Computed values

r2SCAN gives TiMoAs2 in P2_1/m a heat of formation of -0.65 eV atom⁻¹.
WC gives Ti2HfCN2 in P3m1 (remark: doubtful: it includes the strain energy of another functional's geometry) a heat of formation of -1.76 eV atom⁻¹.
r2SCAN gives Li2IrO4 in P2/c a heat of formation of -1.38 eV atom⁻¹.
As measured, CaO2 (I4/mmm) has a formation enthalpy of -2.277 eV/atom. r2SCAN predicts that calcium dioxide in Cmce has a heat of formation of -2.13 eV atom⁻¹.
In the lab, CaCO3 (trigonal, R-3c) shows a formation enthalpy of -1207 kJ/mol, or -2.502 eV/atom. PBE0 gives vaterite calcium carbonate (Ama2 model) a heat of formation of -2.31 eV atom⁻¹.
r2SCAN gives Cs4Au2O in C2/m a heat of formation of -0.68 eV atom⁻¹.
r2SCAN+rVV10 gives Fr3Ra2SbBr4 in R-3m a heat of formation of -1.83 eV atom⁻¹.
r2SCAN gives SrGaRuO5 in C2/c a heat of formation of -2.00 eV atom⁻¹.
r2SCAN+U gives V3O4 in Fdd2 a heat of formation of -2.40 eV atom⁻¹.
r2SCAN gives LiNiMn2O6 in C2/m a heat of formation of -1.83 eV atom⁻¹.
PBEsol gives TiNbCo6 in P-6m2 a heat of formation of -0.24 eV atom⁻¹.
r2SCAN+rVV10 predicts that cesium lead tribromide in R-3 has a heat of formation of -1.43 eV atom⁻¹.
r2SCAN+D4 gives ordered PI1.5Cl5.5 in Cm a heat of formation of -0.56 eV atom⁻¹.
r2SCAN gives La2Al3I12Cl3 in R3 a heat of formation of -1.37 eV atom⁻¹.
r2SCAN gives thallium tetrafluoroaluminate in P4/mbm a heat of formation of -3.26 eV atom⁻¹.
r2SCAN+rVV10 predicts that YBiSe3 in P2_1/m has a heat of formation of -1.28 eV atom⁻¹.
r2SCAN predicts that YbHgPb in P6_3/mmc has a heat of formation of -0.41 eV atom⁻¹.
r2SCAN predicts that Li8Sr2Cu3N5 in Cmmm has a heat of formation of -0.45 eV atom⁻¹.
r2SCAN gives GdBiF6 in Pmc2_1 a heat of formation of -3.51 eV atom⁻¹.
r2SCAN gives NbMnGa in P-62m a heat of formation of -0.32 eV atom⁻¹.
r2SCAN+rVV10 gives PdAuTe4 in P2/m a heat of formation of -0.21 eV atom⁻¹.
r2SCAN predicts that Lu6WO12 in R-3 has a heat of formation of -3.60 eV atom⁻¹.
r2SCAN gives Rb2ZnHfO4 in I-4 a heat of formation of -2.38 eV atom⁻¹.
LDA gives CaCP2 in R-3m a heat of formation of 0.07 eV atom⁻¹.